## Cu4AgAl5 [P4/mmm], on the lattice of Cu4NiAl5
PET-OMat-S (machine-learned potential) results
bulk modulus K: 156 GPa

## monoclinic Fe2Pt3Pd7 [No. 12]
EAM (force field) results
atomic volume: 14.1 Å³/atom